compound & symmetry & case & theory & remark & surface energy [J/m²] \\
\hline
ScPd4Au & Cmmm & (100) surface, 4.0 Å film & PET-OMAD-S (machine-learned potential) & - & 1.68 \\
Mg6GaGe2 & Immm & (001) surface, ending in half a plane of Mg2Ga over Mg2Ge & r2SCAN & - & 0.87 \\
Zn2InS4 & R-3m & (0001) surface & r²SCAN+rVV10 & - & 0.30 \\
LuGaO$_{3}$(10$\bar{1}$0) surface & P6$_{3}$cm & - & r2SCAN & - & 1.25 \\
TaOs$_{3}$(0001) surface & P6$_{3}$/mmc & - & r2SCAN & - & 2.56 \\
Fe2Ni & I4/mmm & (103) surface & r2SCAN & - & 2.36 \\
Fe$_{4}$Co$_{3}$Pd(110) surface & I4$_{1}$/amd & film thickness 10.2 Å & PBEsol & - & 2.28 \\
Co$_{5}$Ga$_{3}$(110) surface & Cmmm & outermost layer a half layer of CoGa, subsurface CoGa and 2 Co & r2SCAN & - & 1.91 \\
Ca4Ti3O10 & Pbca & (100) surface & r2SCAN & - & 1.04 \\
Cr5Ga & P-3m1 & (11-22) surface & r2SCAN & - & 2.33 \\
NaGaSnP$_{2}$(01$\bar{1}$2) surface & R3m & - & r²SCAN+rVV10 & may be polar & 0.69 \\
Ta$_{2}$Fe$_{3}$Ga(11$\bar{2}$3) surface & P6$_{3}$/mmc & - & r2SCAN & - & 2.80 \\
LaHfGe$_{3}$(11$\bar{2}$0) surface & P6$_{3}$/mmc & film thickness 6.4 Å & PET-MAD-S 1.6 (machine-learned potential) & - & 1.32 \\
AuAs3 & I-42d & (110) surface & r²SCAN+rVV10 & - & 0.47 \\
La$_{3}$NiPt(0001) surface & R3 & spin-paired calculation & r2SCAN & - & 0.83 \\
YAl$_{2}$Si$_{2}$(0001) surface & P$\bar{3}$m1 & outermost layer Al, subsurface Si & r2SCAN & - & 0.88 \\
Pt$_{5}$Ag$_{4}$(110) surface & I4/mmm & film thickness 12.0 Å & HSE06 & doubtful: it includes the strain energy of another functional's geometry & 1.29 \\
TiCrSn$_{4}$(013) surface & F222 & - & r2SCAN & - & 0.83 \\
ZnCoS$_{2}$(100) surface & I$\bar{4}$2d & - & r2SCAN & - & 0.95 \\
Ni$_{12}$Ga$_{7}$GeAs$_{4}$(10$\bar{1}$) surface & Pm & spin-paired calculation & r2SCAN & - & 1.52 \\
YCo3GeB & P6/mmm & (10-11) surface & r2SCAN & - & 1.95 \\
AgCu3F6 & C2/m & (20-1) surface, ending in 2 F over F, pattern: 2 of 2 that end so & r2SCAN & - & 0.32 \\
LiBaSr2Sc2GaAs2O5 & I-4m2 & (105) surface & r2SCAN & may be polar & 0.93 \\
nickel monophosphide(310) surface & Cmc2$_{1}$ & spin-paired calculation & r2SCAN & - & 0.94 \\
Cr$_{3}$Rh$_{7}$(010) surface & C2/m & - & r2SCAN & - & 2.56 \\
CaNiGa6 & P4/mmm & (001) surface, ending in half a plane of Ca over Ga & r2SCAN & - & 0.98 \\
GaTi$_{2}$TaO$_{8}$(001) surface & P2/m & - & r2SCAN & - & 0.72 \\
yavapaiite-type SrGe(PO$_{4}$)$_{2}$(112) surface & C2/m & - & r2SCAN & - & 0.88 \\
Na2Tl5Ag3Mg2Hg2S14 & C222 & (100) surface & r2SCAN & - & 0.33 \\
Ba$_{2}$NbVO$_{6}$(110) surface & I4/mmm & - & r2SCAN & - & 1.18 \\
MgZn$_{2}$O$_{3}$(11$\bar{2}$1) surface & P3m1 & - & r2SCAN & - & 1.47 \\
ordered YAs$_{0.2}$Sb$_{0.8}$(100) surface & I4/mmm & film thickness 4.3 Å & HSE06 & doubtful: it includes the strain energy of another functional's geometry & 0.94 \\